{"compound": "Al3 Hf1 Ir2 Pd1 Zr2", "space_group": "Amm2, orthorhombic", "method": "DFT-r2SCAN", "distance to the convex hull [meV per atom]": 12, "cohesive energy [eV/atom]": 6.16, "electronic density of states at the Fermi level N(E_F) [per eV per atom]": 0.42, "bare electronic specific heat coefficient γ [mJ/(mol K²)]": 8.82, "mass density [g/cc]": 9.95, "DFT+SOC formation energy [eV/atom]": -0.955}
{"compound": "Au1 Ge2 Sr1", "space_group": "Cmcm, orthorhombic", "method": "DFT-r2SCAN", "distance to the convex hull [meV per atom]": 34, "cohesive energy [eV/atom]": 3.79, "electronic density of states at the Fermi level N(E_F) [per eV per atom]": 0.35, "bare electronic specific heat coefficient γ [mJ/(mol K²)]": 3.32, "mass density [g/cc]": 7.77, "DFT+SOC formation energy [eV/atom]": -0.558}